First-principles data

| Crystal | Space group | Case | Theory | Remark | Result | measured |
|---|---|---|---|---|---|---|
| Ba2YCu4O8 | Cmmm, No. 65 | - | vdW-DF-cx | - | isotropic shear modulus 47.2 GPa; isotropic Young's modulus 125 GPa; isotropic Poisson's ratio 0.328; elastic constant C11 268 GPa; elastic constant C12 82.2 GPa; elastic constant C13 112 GPa | - |
| Cs4Au3 | I-43d, No. 220 | - | DFT (r2SCAN) | - | interband ε2 (0.5 eV) 7.8; interband ε2 (0.75 eV) 6.6; interband ε2 (1 eV) 8.3; interband ε2 (1.25 eV) 4.6; interband ε2 (1.5 eV) 2.5; interband ε2 (2 eV) 0.44 | - |
| NaMgSb | P4/nmm, No. 129 | substitutional Sn on the Sb site, substitution level 1/16 | DFT (r2SCAN) | - | lattice constant a 4.629 Å; lattice constant c 7.680 Å; mean distance from the doped site to its 9 nearest neighbours 3.134 Å; change in volume per atom 0.037 % | - |
| W3Si2 | P4/mbm, No. 127 | - | DFT (PBEsol) | - | elastic constant C33 335.2 GPa; elastic constant C44 166.1 GPa; Poisson's ratio (Hill average) 0.352; longitudinal speed of sound in a polycrystal 5.196 km/s; transverse speed of sound in a polycrystal 2.483 km/s; elastic Debye temperature 343.4 K | - |
| ScPd9Sb2 | P4/mmm, No. 123 | - | DFT (r2SCAN) | - | states at the Fermi level per eV per atom of its element (Sc 3d) 0.22; states at the Fermi level per eV per atom of its element (Pd 4d) 0.25; states at the Fermi level per eV per atom of its element (Sb 5s) 0.019; states at the Fermi level per eV per atom of its element (Sb 5p) 0.59 | - |
| Ca3Ag2Zn2Sb4 | P-3m1, No. 164 | - | r²SCAN+rVV10 | - | elastic constant (C11) 112 GPa; elastic constant (C12) 51.2 GPa; elastic constant (C13) 25.9 GPa; elastic constant (C33) 67.1 GPa; elastic constant (C44) 20.1 GPa; elastic constant (C14) -2.4 GPa | - |
| Rb2Sr2(CO3)3 | I213, No. 199 | - | DFT (r2SCAN) | - | electron Frohlich coupling 4.45; electron polaron binding 179 meV; electron polaron mass 2.0 m_e; hole Frohlich coupling 15.7; mean longitudinal polar phonon 38 meV | - |
| Ru2GaAl | Fm-3m, No. 225 | - | DFT (PBEsol) | - | density of states within about 0.2 eV of the Fermi level 0.823 states/eV per atom; mean Fermi velocity 5.071 10⁵ m/s; Drude plasma energy (mean over directions) 7.137 eV; resistivity times mean free path, ρλ (mean over directions) 5.981 10⁻¹⁶ Ω m² | - |
| Zr2TiAuN | P4/mmm, No. 123 | - | DFT (r2SCAN) | - | magnetic moment 0.21 μB/atom | - |
| PbMnCl5 | C2/c, No. 15 | - | r²SCAN+U+rVV10 shifted to the HSE06 gap | - | computed onset above band gap 0.34 eV; onset of direct absorption at 10 per μm 2.98 eV; direct absorption at 589 nm 0.00 per μm; efficiency of an ideal solar cell 0.5 μm thick by direct absorption 12.5 % | - |
| CuNbO3 | P-1 | - | DFT (r2SCAN) | - | computed band gap 1.35 eV | CuNbO3 (C2/m): band gap = 2.0 eV (approximate value) |
| Al2PAs | Pmc21, No. 26 | uniaxial strain ∥ [100]: +0.5% | DFT (PBEsol) | - | lowest optical phonon at the zone centre (negative if imaginary) 70.52 cm⁻¹; mean lattice thermal conductivity at 300 K 37.42 W/(m K); mean lattice thermal conductivity at 300 K with a single isotope of each element 37.42 W/(m K) | - |
| glassy 39.8In2O3–43.8ZnO–16.4Ga2O3 (mol%) | - | - | r²SCAN with HSE06's shift | a learned potential made the glass | refractive index at 633 nm 2.091 | - |
| MnAl2Ge | Cmcm, No. 63 | - | DFT (r2SCAN) | - | formation energy -0.09 eV/atom | - |
| hexagonal ZnS(0001)B [4H polytype] covered by Bi3Se4(0001), fit 2 | - | - | r²SCAN+rVV10 | - | shortest distance across 3.61 Å; interface dipole -0.0433 eV | - |
| Hg5In4Cl4 | C2/m, No. 12 | - | r²SCAN+rVV10 | - | mean Bader charge (Hg) -0.13 e; mean Bader charge (In) 0.84 e; mean Bader charge (Cl) -0.68 e | - |
| Sr2BN2I | P21/m, No. 11 | for T = 600 K | DFT (r2SCAN) | - | median speed (heat carriers along the best direction) 1.3 km/s | - |
| Ca3Sc4O8 | C2/m, No. 12 | - | DFT (r2SCAN) | - | density 3.92 g/cm³; energy above competing phases 62 meV/atom; cohesive energy 6.39 eV/atom; states at Fermi level 0.21 per eV per atom | - |
| Ga3Bi5 | C2/m, No. 12 | - | r²SCAN+rVV10 | - | density 8.84 g/cm³; energy above competing phases 16 meV/atom; cohesive energy 2.71 eV/atom; states at Fermi level 0.13 per eV per atom | - |
| beta-SnSe | - | - | HSE06 + SOC | - | undoped Seebeck coefficient (300 K) 170 μV/K; undoped Seebeck coefficient (600 K) 79 μV/K; undoped Seebeck coefficient (900 K) 36 μV/K | - |
| PbSnSe3 | P4/mbm, No. 127 | - | DFT (r2SCAN) | - | density 6.741 g/cm³; mean distance to the nearest neighbour 2.787 Å; lattice constant a 7.070 Å; lattice constant c 5.547 Å; mean distance from the Se site to its 2 nearest neighbours 2.690 Å | - |
| Rb3CrF7 | P4/mbm, No. 127 | - | r²SCAN+U | - | distance to the next valence band of its spin 0.00 eV | - |
| BaLi4As2 | R-3m, No. 166 | - | DFT (PBEsol) | - | lowest optical phonon at the zone centre (negative if imaginary) 77.38 cm⁻¹ | - |
| Y(CN2)F | P21/m, No. 11 | negative charge carriers (e⁻) | r²SCAN + SOC | - | Seebeck coefficient at 900 K (doping 1e+18 per cm³) -674 μV/K; Seebeck coefficient at 900 K (doping 1e+19 per cm³) -476 μV/K; Seebeck coefficient at 900 K (doping 1e+20 per cm³) -280 μV/K; Seebeck coefficient at 900 K (doping 1e+21 per cm³) -104 μV/K | - |
| DyGa3 | P63/mmc | - | DFT (r2SCAN) | - | mean Bader basin volume (Dy) 16.9 Å³; mean Bader basin volume (Ga) 19.5 Å³ | - |
| NiVTe2 | Cmce, No. 64 | - | r²SCAN+rVV10 | - | states at the Fermi level per eV per atom of its element (Ni 3d) 0.31; states at the Fermi level per eV per atom of its element (V 3d) 0.42; states at the Fermi level per eV per atom of its element (Te 5s) 0.004; states at the Fermi level per eV per atom of its element (Te 5p) 0.15 | - |
| Zr2V3Ni | P63/mmc | - | DFT (r2SCAN) | - | mean Bader basin volume (Zr) 15.4 Å³; mean Bader basin volume (V) 15.3 Å³; mean Bader basin volume (Ni) 18.7 Å³ | - |
| (Br3)(AsF6) | P-1, No. 2 | - | r²SCAN+rVV10 | - | energy above hull 0.0 meV/atom; cohesive energy 2.83 eV/atom; density 3.79 g/cm³ | - |
| RhSbTe | P213, No. 198 | - | hybrid DFT (HSE06) | - | electronic permittivity 20.7; refractive index 4.55; birefringence 0.000; reflectance below the gap 0.409; electronic polarisability 13.9 Å³ per formula unit | - |
| CrCl3·6H2O | R-3c, No. 167 | - | r²SCAN+U+rVV10 | - | electrons per atom (filled shells, Cr 3d) 4.0; band centre from the valence band top (filled shells, Cr 3d) -2.31 eV; electrons per atom (filled shells, O 2p) 5.0; band centre from the valence band top (filled shells, O 2p) -4.74 eV; electrons per atom (filled shells, H 1s) 0.4; band centre from the valence band top (filled shells, H 1s) -7.16 eV | - |
| AgAsS2 | C2/c, No. 15 | - | DFT (r2SCAN) | - | formation energy -0.17 eV/atom | - |
| glassy Sb59Te41 | - | - | r²SCAN+rVV10 | a learned potential made the glass; this method failed its lab check; its conductivities tend to be low | Allen-Feldman thermal conductivity at 300 K 0.164 W/(m K); thermal diffusivity at 300 K 0.139 mm²/s | - |